DFT results

Task: estimate the PET-OMAD-S (machine-learned potential) result for defect chalcopyrite Ga2ZnTe4.
Answer: single-crystal elastic constant C44 27.88 GPa, highest Gamma-point phonon wavenumber of the calculated cell 212.6 cm^-1, ν_VRH 0.239, speed of sound (longitudinal, polycrystalline) 3.245 km s⁻¹, transverse acoustic velocity vT in polycrystalline form 1.900 km s⁻¹ and elastic Debye temperature θD 202.9 K

Task: estimate the PET-OMat-S (machine-learned potential) result for Al8NP7 (space group P-4m2).
Answer: single-crystal elastic constant C44 63.49 GPa, ν_VRH 0.268, empirically predicted hardness HV 7.327 GPa, speed of sound (longitudinal, polycrystalline) 7.966 km s⁻¹, transverse acoustic velocity vT in polycrystalline form 4.486 km s⁻¹ and elastic Debye temperature θD 554.6 K

Task: estimate the DFT (LDA) result for In3GaSb4 (space group P-4m2).
Answer: single-crystal elastic constant C44 31.31 GPa, ν_VRH 0.285, empirically predicted hardness HV 3.663 GPa, speed of sound (longitudinal, polycrystalline) 3.727 km s⁻¹, transverse acoustic velocity vT in polycrystalline form 2.044 km s⁻¹ and elastic Debye temperature θD 213.2 K

Task: estimate the SevenNet-0 (machine-learned potential) result for InNb2 (space group I4/mmm, #139).
Answer: single-crystal elastic constant C44 46.56 GPa, ν_VRH 0.397, speed of sound (longitudinal, polycrystalline) 4.354 km s⁻¹, transverse acoustic velocity vT in polycrystalline form 1.799 km s⁻¹ and elastic Debye temperature θD 223.9 K

Task: estimate the hybrid DFT (HSE06) result for Cu2Nb (space group Fd-3m, #227).
Answer: single-crystal elastic constant C44 49.84 GPa, largest on-site spin moment 1.167 μ_B, ν_VRH 0.335, speed of sound (longitudinal, polycrystalline) 5.228 km s⁻¹, transverse acoustic velocity vT in polycrystalline form 2.603 km s⁻¹ and elastic Debye temperature θD 361.3 K

Task: estimate the PET-OMat-S (machine-learned potential) result for W3ZrHf2N6 (space group P-62m, #189).
Answer: single-crystal elastic constant C44 166.8 GPa, ν_VRH 0.243, speed of sound (longitudinal, polycrystalline) 6.359 km s⁻¹, transverse acoustic velocity vT in polycrystalline form 3.704 km s⁻¹ and elastic Debye temperature θD 548.5 K

Q: What does EAM (force field) give for Ag3Ni12Pd (space group P4/mmm, #123)?
A: The single-crystal elastic constant C44 is 62.29 GPa, the ν_VRH is 0.349, the speed of sound (longitudinal, polycrystalline) is 4.417 km s⁻¹, the transverse acoustic velocity vT in polycrystalline form is 2.128 km s⁻¹ and the elastic Debye temperature θD is 305.7 K.

Task: estimate the SevenNet-l3i5 (machine-learned potential) result for Na2Cd2GeSn (space group P-6m2, #187).
Answer: single-crystal elastic constant C44 10.57 GPa, ν_VRH 0.316, speed of sound (longitudinal, polycrystalline) 3.108 km s⁻¹, transverse acoustic velocity vT in polycrystalline form 1.611 km s⁻¹ and elastic Debye temperature θD 185.3 K

Task: estimate the PET-MAD-S 1.6 (machine-learned potential) result for W4TiSi3C8 (space group P3m1, #156).
Answer: single-crystal elastic constant C44 75.34 GPa, ν_VRH 0.312, speed of sound (longitudinal, polycrystalline) 6.347 km s⁻¹, transverse acoustic velocity vT in polycrystalline form 3.316 km s⁻¹ and elastic Debye temperature θD 485.1 K

Q: What does PET-OMat-S (machine-learned potential) give for Sc2SbSe (space group P-6m2)?
A: The single-crystal elastic constant C44 is 56.46 GPa, the ν_VRH is 0.268, the speed of sound (longitudinal, polycrystalline) is 4.896 km s⁻¹, the transverse acoustic velocity vT in polycrystalline form is 2.757 km s⁻¹ and the elastic Debye temperature θD is 318.4 K.

Q: What does SevenNet-0 (machine-learned potential) give for CuNiPdY3Si3 (space group P-6, #174)?
A: The single-crystal elastic constant C44 is 29.60 GPa, the ν_VRH is 0.411, the speed of sound (longitudinal, polycrystalline) is 4.558 km s⁻¹, the transverse acoustic velocity vT in polycrystalline form is 1.771 km s⁻¹ and the elastic Debye temperature θD is 228.1 K.

Q: What does PET-OMat-S (machine-learned potential) give for NbTa7 (space group P4/mmm)?
A: The single-crystal elastic constant C44 is 30.79 GPa, the ν_VRH is 0.420, the speed of sound (longitudinal, polycrystalline) is 3.826 km s⁻¹, the transverse acoustic velocity vT in polycrystalline form is 1.417 km s⁻¹ and the elastic Debye temperature θD is 181.8 K.

Q: What does PET-MAD-S 1.6 (machine-learned potential) give for Ta3Ge (space group I-4, #82)?
A: The single-crystal elastic constant C44 is 69.50 GPa, the ν_VRH is 0.312, the speed of sound (longitudinal, polycrystalline) is 4.373 km s⁻¹, the transverse acoustic velocity vT in polycrystalline form is 2.287 km s⁻¹ and the elastic Debye temperature θD is 294.8 K.

Task: estimate the SevenNet-l3i5 (machine-learned potential) result for Co3PtNi2 (space group P3m1).
Answer: single-crystal elastic constant C44 60.22 GPa, ν_VRH 0.287, speed of sound (longitudinal, polycrystalline) 4.525 km s⁻¹, transverse acoustic velocity vT in polycrystalline form 2.474 km s⁻¹ and elastic Debye temperature θD 359.8 K

Task: estimate the DFT (PBEsol) result for CsIBr2 (space group P63/mmc).
Answer: single-crystal elastic constant C44 -0.37 GPa

Task: estimate the hybrid DFT (HSE06) result for Ga3Ca4LiN6 (space group Im-3m, #229).
Answer: single-crystal elastic constant C44 31.30 GPa, ν_VRH 0.276, speed of sound (longitudinal, polycrystalline) 5.782 km s⁻¹, transverse acoustic velocity vT in polycrystalline form 3.218 km s⁻¹ and elastic Debye temperature θD 422.3 K

Q: What does PET-OMAD-S (machine-learned potential) give for Sn6GeSi3 (space group R3m)?
A: The single-crystal elastic constant C44 is 14.09 GPa, the ν_VRH is 0.333, the empirically predicted hardness HV is 2.877 GPa, the speed of sound (longitudinal, polycrystalline) is 3.883 km s⁻¹, the transverse acoustic velocity vT in polycrystalline form is 1.944 km s⁻¹ and the elastic Debye temperature θD is 212.2 K.

Q: What does MACE-MPA-0 (machine-learned potential) give for NiNbSi (space group P4/nmm, #129)?
A: The single-crystal elastic constant C44 is 105.1 GPa, the ν_VRH is 0.298, the speed of sound (longitudinal, polycrystalline) is 6.828 km s⁻¹, the transverse acoustic velocity vT in polycrystalline form is 3.662 km s⁻¹ and the elastic Debye temperature θD is 508.2 K.

Q: What does DFT (PBEsol) give for AlNaS2 (space group I-4m2, #119)?
A: The single-crystal elastic constant C44 is -0.90 GPa.

Q: What does PET-MAD-S 1.6 (machine-learned potential) give for InCd2AgSe4 (space group I-42m, #121)?
A: The single-crystal elastic constant C44 is 17.33 GPa, the ν_VRH is 0.377, the speed of sound (longitudinal, polycrystalline) is 3.395 km s⁻¹, the transverse acoustic velocity vT in polycrystalline form is 1.510 km s⁻¹ and the elastic Debye temperature θD is 166.2 K.

Q: What does PET-OMAD-S (machine-learned potential) give for PdRb2Br4Cl2 (space group I4/mmm, #139)?
A: The single-crystal elastic constant C44 is 8.29 GPa, the ν_VRH is 0.282, the speed of sound (longitudinal, polycrystalline) is 2.275 km s⁻¹, the transverse acoustic velocity vT in polycrystalline form is 1.253 km s⁻¹ and the elastic Debye temperature θD is 134.7 K.

Task: estimate the MACE-MPA-0 (machine-learned potential) result for Hf2BiNaO6 (space group R3, #146).
Answer: single-crystal elastic constant C44 69.50 GPa, ν_VRH 0.260, speed of sound (longitudinal, polycrystalline) 5.058 km s⁻¹, transverse acoustic velocity vT in polycrystalline form 2.881 km s⁻¹ and elastic Debye temperature θD 397.9 K

Q: What does MACE-MPA-0 (machine-learned potential) give for Cd2SnPb3Se6 (space group P-3m1, #164)?
A: The single-crystal elastic constant C44 is 19.52 GPa, the ν_VRH is 0.348, the speed of sound (longitudinal, polycrystalline) is 3.111 km s⁻¹, the transverse acoustic velocity vT in polycrystalline form is 1.501 km s⁻¹ and the elastic Debye temperature θD is 166.6 K.

Q: What does PET-OMat-S (machine-learned potential) give for Au8PtBa3 (space group R-3m, #166)?
A: The single-crystal elastic constant C44 is 16.09 GPa, the highest Gamma-point phonon wavenumber of the calculated cell is 143.1 cm^-1, the ν_VRH is 0.433, the speed of sound (longitudinal, polycrystalline) is 2.607 km s⁻¹, the transverse acoustic velocity vT in polycrystalline form is 0.898 km s⁻¹ and the elastic Debye temperature θD is 105.9 K.